## a-S53.9Se16.1Sb13As11Si6
a learned potential results
remark: the network and its density may be an artifact of the potential
density ρ: 3.285 g/cc
number density of atoms: 35.486 atoms/nm³

## Hf6VRh5 [Pmmn]
DFT (r2SCAN) results
5d-projected electron count per Hf site in the occupied bands: 2.9
occupied Hf 5d band center relative to the Fermi level: -2.89 eV
3d-projected electron count per V site in the occupied bands: 3.9
occupied V 3d band center relative to the Fermi level: -1.83 eV
4d-projected electron count per Rh site in the occupied bands: 8.3
occupied Rh 4d band center relative to the Fermi level: -3.31 eV

## Ir3Zn [Imm2]
DFT (r2SCAN) results
CIELAB lightness: 83
CIELAB a*: 2
CIELAB b* (+ yellow, − blue): 1
CIE 1976 a,b chroma: 2

## orthorhombic Ba1 Ce1 I1 O2 [Cmcm]
r2SCAN+U shifted to the HSE06 gap results
calculated absorption onset relative to the band gap: 0.41 eV
direct absorption onset at α = 10 μm⁻¹: 5.96 eV
direct absorption coefficient at 589 nm: 0.00 per μm
η_max of an ideal 0.5 μm thick solar cell (direct transitions only): 4.7 %